First-principles data

Calculations on Zr2TiN (space group Immm) with r2SCAN meta-GGA yield a volume of the unit cell (Z = 2) of 135.4 Å³.
With PET-MAD-S 1.6 (machine-learned potential), we obtain for As1 Ga2 In1 Sb2 (space group Imm2) a conventional cell volume of 344.7 Å³ and a number of formula units Z of 2.
Calculations on Hf1 S4 Sn1 (space group Pnc2) with Hartree-Fock+SOC yield a unit-cell volume of 277.3 Å³, a number of formula units Z of 2 and a volume per atom of 23.11 Å³.
With r2SCAN meta-GGA, we obtain for Au1 Hf4 Ir1 Si4 (space group P4/m) a volume of the conventional unit cell of 164.3 Å³ and a number of formula units Z of 1.
Calculations on Al3 Ge1 Sc2 Si1 (space group Cm) with HSE06 hybrid DFT yield a unit cell volume of 242.1 Å³ and a number of formula units Z of 2.
With DFT (PBEsol), we obtain for Au2 Ba2 Sn1 (space group C2/m) a volume of the conventional unit cell (Z = 2) of 290.6 Å³.
With DFT (PBEsol), we obtain for Mg1 Pb2 Sn1 Te4 (space group P4mm) a volume of the unit cell (Z = 1) of 249.5 Å³.
With rVV10, we obtain for C6H12Cl2HgN4Te3 (space group P-1) a conventional cell volume (56 atoms) of 780.5 Å³.
With MACE-MPA-0 (machine-learned potential), we obtain for MnBi (space group P63/mmc) a volume of the conventional unit cell (Z = 2) of 90.57 Å³.
With PBEsol+D3(BJ)-ATM, we obtain for PdSe2 (space group Pa-3) a cell volume (Z = 4) of 226.1 Å³ and a volume per atom of 18.84 Å³.
Calculations on Ca1 N6 (space group C2/c) with r2SCAN meta-GGA yield a unit cell volume of 402.6 Å³ and a number of atoms in the cell of 28.
With r2SCAN meta-GGA, we obtain for K4CdP2 (space group R-3m) a volume of the conventional unit cell (hexagonal axes) of 757.7 Å³ and a number of formula units Z of 3.
With r2SCAN meta-GGA, we obtain for Ag2 Ga1 In1 S1 Se3 (space group P1) a conventional cell volume (8 atoms) of 203.9 Å³.
With SevenNet-l3i5 (machine-learned potential), we obtain for Bi1 Li1 O2 (space group R-3m) a cell volume (hexagonal axes, Z = 3) of 165.1 Å³.
With r²SCAN+rVV10, we obtain for Bi1 Se2 Tl1 (space group R-3m) a unit cell volume (hexagonal axes, Z = 3) of 353.8 Å³.
Calculations on Hg2 Se3 Te3 Zn4 (space group P3m1) with Stillinger-Weber (force field) yield a unit cell volume (Z = 1) of 324.7 Å³.
Calculations on Cu1 Pt1 (space group P4/mmm) with SCAN yield a cell volume V of 26.41 Å³, a number of atoms in the cell of 2 and a volume per atom of 13.20 Å³.
Calculations on S5 Se3 Zr4 (space group Cm) with DFT (PBEsol) yield a unit cell volume of 565.9 Å³ and a number of formula units Z of 2.
Calculations on Al1 In1 N4 Sc2 (space group C2/m) with DFT (PBE) yield a cell volume V of 178.2 Å³ and a number of formula units Z of 2.
With r²SCAN+rVV10, we obtain for Au1 P2 Sn4 (space group C2/m) a unit-cell volume (Z = 2) of 342.2 Å³.
With r2SCAN meta-GGA, we obtain for half-Heusler ScPtSb (space group F-43m) a volume of the unit cell (12 atoms) of 256.3 Å³ and a volume per atom of 21.36 Å³.
Calculations on In3 Ni12 Sn1 (space group P4/mmm) with SevenNet-l3i5 (machine-learned potential) yield a cell volume (16 atoms) of 208.0 Å³ and a volume per atom of 13.00 Å³.
Calculations on ScAl2CNO (space group R-3m) with MACE-MPA-0 (machine-learned potential) yield a volume of the unit cell (hexagonal axes, 36 atoms) of 405.7 Å³ and a volume per atom of 11.27 Å³.
With DFT (PBEsol), we obtain for Cu3Au-type Ni3Sn a cell volume of 49.72 Å³ and a number of atoms in the cell of 4.
With PET-OMAD-S (machine-learned potential), we obtain for K2 Mo1 O4 (space group Fd-3m) a unit cell volume of 966.9 Å³, a number of formula units Z of 8 and a volume per atom of 17.27 Å³.
With r2SCAN meta-GGA, we obtain for Fe(OH)3 (space group R3c) a volume of the conventional unit cell (hexagonal axes, Z = 6) of 328.9 Å³.
Calculations on Ni2 Ta1 (space group I4/mmm) with r2SCAN meta-GGA yield a unit-cell volume (Z = 2) of 77.40 Å³.
With r2SCAN meta-GGA, we obtain for Al3 As8 Ga5 (space group R3m) a unit cell volume (hexagonal axes) of 1094 Å³ and a number of formula units Z of 3.
With r2SCAN meta-GGA, we obtain for quartz (SiO2) (space group P3_221) a cell volume of 113.7 Å³ and a number of formula units Z of 3.
Calculations on Al5PAsSb3 (space group Imm2) with r²SCAN+D3(BJ) yield a conventional cell volume of 515.1 Å³, a number of formula units Z of 2 and a volume per atom of 25.76 Å³.
Calculations on B2 S1 Se2 (space group Cmcm) with HSE06+D3 yield a unit cell volume (Z = 4) of 391.0 Å³ and a volume per atom of 19.55 Å³.
Calculations on black orthorhombic CsPbI3 with AM05 yield a volume of the unit cell of 974.0 Å³, a number of atoms in the cell of 20 and a volume per atom of 48.70 Å³.